First-principles data

compound & symmetry & system & method & result & experiment \\
\hline
Ta$_3$VB$_8$ & P6/mmm, hexagonal & - & DFT-r2SCAN & modulus of rigidity (G) 217 GPa; elastic modulus 521 GPa & - \\
Yb2PdGe6 & Cmce & - & DFT-r2SCAN & CIE 1976 lightness 77; CIE a* 0.00; color parameter b* -2; CIELAB chroma C* 2 & - \\
SrCuPF & P4/mmm, tetragonal & - & r²SCAN+rVV10, for the best-conducting or the mean polarisation & lowest plasmon energy (best-conducting or mean polarization) 1.15 eV & - \\
V$_6$PdAs & Pm$\bar{3}$, cubic & - & DFT-r2SCAN & 11 component of the elastic stiffness tensor in Voigt notation 357 GPa; 12 component of the elastic stiffness tensor in Voigt notation 126 GPa; 44 component of the elastic stiffness tensor in Voigt notation 83.4 GPa & - \\
YAgAuZn & F-43m & - & DFT-r2SCAN & CIE 1976 lightness 84; CIE a* -1; color parameter b* 32; CIELAB chroma C* 32 & - \\
Mg$_4$In$_3$Bi & Pmma, orthorhombic & - & DFT-r2SCAN & ρλ product along the least favorable axis 13.7 ×10⁻¹⁶ Ω m² & - \\
Ge$_4$SnSi$_2$C & Pm, monoclinic & - & r²SCAN+SOC & density of states N(E) averaged over approximately E$_F$ ± 0.4 eV 0.180 states/eV per atom; Ge$_4$Si$_3$C–Ge$_4$Sn$_3$C mixing energy (Pm endmembers as reference) 90.41 meV atom⁻¹ & - \\
AmPd$_2$ & Fd$\bar{3}$m, cubic & - & DFT-r2SCAN & real dielectric function ε$_1$(633 nm) 0.84; imaginary part of the dielectric function at 633 nm 24 & - \\
ScTiAl6 & P-6m2 & - & DFT-r2SCAN & Drude plasma energy ħΩ_p 3.74 eV; Fermi-surface rms average of v$_F$ 4.97 ×10⁵ m/s; interconnect figure of merit ρλ 18.2 ×10⁻¹⁶ Ω m²; minimum plasma energy ħω_p 3.18 eV; maximum Drude plasma frequency 3.99 eV; electrical resistivity times electron mean free path (ρ·λ) for transport along the best axis 16.4 ×10⁻¹⁶ Ω m² & - \\
ZnPtF$_6$ & R$\bar{3}$, rhombohedral & (01$\bar{1}$2) facet, terminated by half a layer of F over 2 F and ZnPt & DFT-r2SCAN & energy of filled surface states above the top of the valence band 0.25 eV; surface LUMO depth below the bulk conduction band minimum 0.19 eV; isotropic part of the surface stress tensor (positive for tension) 0.6 N/m & - \\
LaZr$_4$N$_6$ & Cmcm, orthorhombic & - & DFT-r2SCAN & DOS at the Fermi level 0.11 per eV per atom & - \\
MnTa$_2$Te$_6$ & C2/m, monoclinic & - & r²SCAN+rVV10 & Fermi-level density of states g(E$_F$) in the presence of SOC 0.41 per eV per atom & - \\
Pt$_5$GaSn & P4/mmm, tetragonal & - & DFT-r2SCAN & C$_{abs}$/V of a small sphere in water (400–700 nm) 11 μm²/μm³; C$_{abs}$/V of a small sphere in water (700–1350 nm) 3.0 μm²/μm³ & - \\
Zn$_3$InAlN$_4$ & Pc, monoclinic & - & DFT-r2SCAN & volume 12.1 Å³/atom & - \\
Al₄GaInN₃P₃ & No. 8 & - & DFT-PBEsol & volume 15.7 Å³/atom & - \\
C-type Lu$_2$O$_3$ & - & - & DFT-r2SCAN & electron Fröhlich coupling constant 1.67; E$_b$ (electron polaron) 119 meV; electron-polaron mass m$_{pol}$ 0.61 m_0; hole Fröhlich coupling constant 4.05; hole polaron binding energy 300 meV; hole polaron effective mass 8.4 m_0 & - \\
Ti4FeZn3 & P4/mmm & - & DFT-r2SCAN & V$_{zz}$(Fe) -0.20 ×10²¹ V/m²; asymmetry parameter of the electric field gradient at Fe 0.00 & - \\
Gd2Pd2O5 & P42/m & 155Gd Mössbauer spectrum & DFT-r2SCAN & Gd isomer shift relative to the SmPd$_3$ source 0.57 mm/s; Mössbauer quadrupole coupling of gadolinium 1.79 mm/s; V$_{zz}$(Gd) 4.07 ×10²¹ V/m²; asymmetry parameter of the electric field gradient at Gd 0.00 & - \\
BaPtAl & Pnma, orthorhombic & - & DFT-r2SCAN & V$_{zz}$(Ba) -3.77 ×10²¹ V/m²; asymmetry parameter of the electric field gradient at Ba 0.73; absolute value of the nuclear quadrupole coupling constant of barium 21.5 MHz; maximum barium nuclear quadrupole resonance (NQR) frequency 11.7 MHz; V$_{zz}$(Al) 2.65 ×10²¹ V/m²; asymmetry parameter of the electric field gradient at Al 0.07 & - \\
MgMoN$_2$ & P6$_3$/mmc, hexagonal & Re substitutional on Mo & r²SCAN with HSE06 band edges & number of unpaired spins in charge state +1 0.00; number of unpaired spins in charge state 0 1 & - \\
hexagonal-diamond Ge & P63/mmc & (21-30) surface & DFT-r2SCAN & surface energy γ 1.03 J/m2 & Ge (Fd-3m): surface energy = 1.06 J/m² ({111} implied) \\
TaMoN & P4/nmm, tetragonal & hole carriers & HSE06 + SOC & 900 K Seebeck coefficient when doped to 1e+18 carriers per cubic centimeter 9 μV K⁻¹; 900 K Seebeck coefficient when doped to 1e+19 carriers per cubic centimeter 9 μV K⁻¹; 900 K Seebeck coefficient when doped to 1e+20 carriers per cubic centimeter 8 μV K⁻¹; 900 K Seebeck coefficient when doped to 1e+21 carriers per cubic centimeter 5 μV K⁻¹ & - \\
ScMgZrAg & P4mm, tetragonal & - & DFT-r2SCAN & bulk modulus B$_0$ 70 GPa & - \\
Na4LiNp3N8 & R-3m & - & DFT-r2SCAN & V$_{zz}$(Li) 0.142 ×10²¹ V/m²; asymmetry parameter of the electric field gradient at Li 0.58; absolute value of the nuclear quadrupole coupling constant of lithium 0.137 MHz; maximum lithium nuclear quadrupole resonance (NQR) frequency 0.072 MHz & - \\
Y2MnTe4 & Fd-3m & - & r²SCAN+rVV10 & ΔE to next VB (same spin) 0.00 eV & - \\
V$_2$Ni$_3$Pd$_4$ & C2/m, monoclinic & - & DFT-r2SCAN & ρλ product along the least favorable axis 23.8 ×10⁻¹⁶ Ω m² & - \\
hexagonal Mg (0001)/tetragonal W$_5$Si$_3$ (101) & - & - & r²SCAN+rVV10 & ideal work of separation (W$_{sep}$) 2.39 J/m2; shortest nearest-neighbor distance across the interface 2.62 Å; contact potential difference (CPD) -0.886 eV & - \\
Hf$_2$Ta$_2$C$_3$ & C2/m, monoclinic & - & DFT-r2SCAN & 44 component of the elastic stiffness tensor in Voigt notation 129 GPa; 55 component of the elastic stiffness tensor in Voigt notation 130 GPa; 66 component of the elastic stiffness tensor in Voigt notation 152 GPa; 15 component of the elastic stiffness tensor in Voigt notation -3.3 GPa; 25 component of the elastic stiffness tensor in Voigt notation -25.2 GPa; 35 component of the elastic stiffness tensor in Voigt notation 25.2 GPa & - \\
Na$_4$OBr$_2$ & I4/mmm, tetragonal & - & DFT-r2SCAN & vibrational contribution to the free energy at 50 K 30 meV atom⁻¹; vibrational contribution to the free energy at 100 K 25 meV atom⁻¹; vibrational contribution to the free energy at 200 K 3 meV atom⁻¹; vibrational contribution to the free energy at 298 K -30 meV atom⁻¹; vibrational contribution to the free energy at 600 K -173 meV atom⁻¹; vibrational contribution to the free energy at 1000 K -422 meV atom⁻¹ & - \\
CsTi$_5$Te$_8$ & C2/m, monoclinic & - & DFT-HSE06 & calculated lowest direct bandgap 0.29 eV & - \\
BaGeF6 & Fm-3m & - & DFT-PBEsol & static dielectric constant κ 5.0 & - \\
La2SbS & R-3m & - & r²SCAN+rVV10 & Drude plasma energy ħΩ_p 3.51 eV; Fermi-surface rms average of v$_F$ 5.53 ×10⁵ m/s; interconnect figure of merit ρλ 22.7 ×10⁻¹⁶ Ω m²; minimum plasma energy ħω_p 3.38 eV; maximum Drude plasma frequency 3.76 eV; electrical resistivity times electron mean free path (ρ·λ) for transport along the best axis 19.6 ×10⁻¹⁶ Ω m² & - \\